DFT results

When the (10-11) surface of SrNi3Ge2 in P63/mmc (ending in half a plane of Ni over Ge) is calculated with r2SCAN, the outer atoms move out from slab middle (Ni) is -0.40 Å.
We ran r2SCAN+rVV10 on the (010) surface of HgGeSe in Pmn21 (ending in Hg over Ge) and found that its outer atoms move out from slab middle (Hg) is -0.07 Å.
We ran r2SCAN on the (101) facet of Sc4GeSe3 in #139 (terminated by half a layer of ScSe, with ScSe and ScGe beneath) and found that its outer atoms move out from slab middle (Sc) is -0.30 Å and its outer atoms move out from slab middle (Se) is 0.13 Å.
We ran r2SCAN on the (211) surface of Ti3AuH3 in Pm-3n (ending in TiH over TiAuH) and found that its outer atoms move out from slab middle (Ti) is -0.29 Å and its outer atoms move out from slab middle (H) is 0.22 Å.
We ran r2SCAN on the (311) surface of Sc2TiRh5B2 in P4/mbm (ending in half a plane of Rh over ScRhB) and found that its outer atoms move out from slab middle (Rh) is -0.36 Å.
We ran r2SCAN on the (110) facet of B2 AuY (AuY-terminated, with AuY beneath) and found that its outer atoms move out from slab middle (Y) is 0.05 Å and its outer atoms move out from slab middle (Au) is -0.22 Å.
When the (100) surface of ZrCoSi in Pnma (ending in half a plane of Zr over Co) is calculated with r2SCAN, the outer atoms move out from slab middle (Zr) is -0.25 Å.
When the (001) facet of GaLaSrS4 in #11 (Sr-terminated, with S beneath) is calculated with r2SCAN+rVV10, the outer atoms move out from slab middle (Sr) is -0.31 Å.
We ran r2SCAN on the (100) surface of Y6PdZn5 in Immm (ending in Y6PdZn5 over Y6PdZn5) and found that its outer atoms move out from slab middle (Y) is 0.01 Å, its outer atoms move out from slab middle (Pd) is -0.45 Å and its outer atoms move out from slab middle (Zn) is -0.08 Å.
When the (01-12) surface of AgSn2(PO4)3 in R-3c (ending in half a plane of AgO2 over PO2) is calculated with r2SCAN, the outer atoms move out from slab middle (O) is 0.00 Å and the outer atoms move out from slab middle (Ag) is -0.40 Å.
When the (101) facet of YOF in #62 (F-terminated, with F beneath) is calculated with r2SCAN, the outer atoms move out from slab middle (F) is 0.02 Å.
When the (100) facet of La2BaTe4 in #63 (La2BaTe4-terminated, with La2BaTe4 beneath) is calculated with r2SCAN+rVV10, the outer atoms move out from slab middle (Ba) is -0.10 Å and the outer atoms move out from slab middle (La) is -0.33 Å.
When the (0001) facet of ZnBaSi in #194 (terminated by half a layer of Ba, with ZnSi beneath) is calculated with r2SCAN, the outer atoms move out from slab middle (Ba) is -0.41 Å.
We ran r2SCAN+rVV10 on the (013) facet of HgGeS in #59 (S-terminated, with Hg beneath) and found that its outer atoms move out from slab middle (S) is 0.12 Å.
We ran r2SCAN+rVV10 on the (011) facet of PbTlI3 in #63 (I-terminated, with I and I beneath) and found that its outer atoms move out from slab middle (I) is -0.01 Å.
We ran r2SCAN+rVV10 on the (001) facet of Tl3SbS4 in #2 (Tl-terminated, with S beneath) and found that its outer atoms move out from slab middle (Tl) is -0.33 Å.
When the (103) facet of Fe2CaAs2 in #139 (Fe-terminated, with As beneath) is calculated with r2SCAN, the outer atoms move out from slab middle (Fe) is -0.24 Å.
We ran r2SCAN on the (10-12) facet of AgSbTeO6 in #163 (terminated by 2 O, with 2 O and SbTe beneath) and found that its outer atoms move out from slab middle (O) is -0.08 Å.
When the (001) facet of α″-Fe8N (terminated by half a layer of Fe, with Fe beneath) is calculated with r2SCAN, the outer atoms move out from slab middle (Fe) is -0.27 Å.
We ran r2SCAN+rVV10 on the (010) surface of wurtz-stannite AgCd2GaSe4 in Pmn21 (ending in Cd2Se2 over GaSe) and found that its outer atoms move out from slab middle (Se) is 0.19 Å and its outer atoms move out from slab middle (Cd) is -0.77 Å.
We ran r2SCAN on the (010) facet of GaEr in #63 (Er-terminated, with Ga beneath) and found that its outer atoms move out from slab middle (Er) is -0.12 Å.
When the (010) facet of GaBeCuSe3 in #8 (GaBeCuSe3-terminated, with GaBeCuSe3 beneath) is calculated with r2SCAN, the outer atoms move out from slab middle (Cu) is -0.52 Å, the outer atoms move out from slab middle (Be) is -0.54 Å and the outer atoms move out from slab middle (Ga) is -0.49 Å.